[rev-vdW-DF2] AlS (space group R-3m, No. 166): cell volume V (hexagonal axes, Z = 6) = 262.3 Å³, volume per atom = 21.86 Å³
[MACE-MPA-0 (machine-learned potential)] S2Sn (space group P42/mnm, No. 136): volume of the unit cell (Z = 2) = 145.1 Å³, volume per atom = 24.19 Å³
[r2SCAN] BPd2Y (space group P6222, No. 180): conventional cell volume (12 atoms) = 194.2 Å³
[PBE+D3(BJ)] ZnAl2SnO6 (space group P-3m1): unit cell volume = 113.3 Å³, number of atoms in the cell = 10
[PBEsol] Cu3GeO4 (space group Pc, No. 7): unit cell volume (Z = 2) = 188.2 Å³
[r2SCAN+U] BaCeLiO3 (space group Cmcm, No. 63): volume of the conventional unit cell (Z = 4) = 385.2 Å³
[PBEsol] Ba3BiN (space group P63/mmc, No. 194): cell volume = 327.4 Å³, number of atoms in the cell = 10
[PBE] rock-salt HV (space group Fm-3m, No. 225): unit cell volume = 61.74 Å³, number of atoms in the cell = 8
[r2SCAN] InScTe2 (space group Cm, No. 8): unit-cell volume (8 atoms) = 249.1 Å³
[PBEsol] O3Y2 (space group R-3c, No. 167): conventional cell volume (hexagonal axes) = 428.2 Å³, number of atoms in the cell = 30
[r2SCAN+rVV10] Ni6TaZn (space group P-6m2, No. 187): conventional cell volume (8 atoms) = 91.17 Å³
[PET-OMat-S (machine-learned potential)] CoRuSi6Ti (space group I4mm, No. 107): cell volume V (Z = 2) = 265.7 Å³, volume per atom = 14.76 Å³
[r2SCAN] Se4Sn3Sr (space group R-3m, No. 166): cell volume V (hexagonal axes) = 683.0 Å³, number of atoms in the cell = 24, volume per atom = 28.46 Å³
[PBE] MgZnSn2O6 (space group R3): unit cell volume (hexagonal axes, 30 atoms) = 360.1 Å³, volume per atom = 12.00 Å³
[r2SCAN] Au6NiPd4 (space group C2/m, No. 12): volume of the unit cell = 352.0 Å³, number of formula units Z = 2
[r2SCAN] CaSbSr (space group I4/mmm, No. 139): volume of the conventional unit cell = 415.0 Å³, number of formula units Z = 4
[HSE06] Be2SeTe3Zn2 (space group C2, No. 5): unit cell volume = 383.3 Å³, number of formula units Z = 2
[r2SCAN] Mo3V (space group Fm-3m, No. 225): unit cell volume (Z = 4) = 240.8 Å³
[HSE06] LaAsO4 (space group I41/a): unit cell volume (24 atoms) = 318.6 Å³, volume per atom = 13.28 Å³
[PBEsol] InAlP2 (space group P-6m2): unit cell volume = 88.40 Å³, number of formula units Z = 1, volume per atom = 22.10 Å³
[PBEsol] Cd2Mg3O5 (space group I4/mmm, No. 139): volume of the unit cell = 223.4 Å³, number of formula units Z = 2, volume per atom = 11.17 Å³
[PBEsol] Sr2RhMnN (space group P4/mmm): conventional cell volume (5 atoms) = 107.8 Å³
[r2SCAN] VCrP (space group P-62m): cell volume V = 106.1 Å³, number of atoms in the cell = 9
[r2SCAN] CuNiPdSn (space group I-4m2, No. 119): unit cell volume (Z = 2) = 113.4 Å³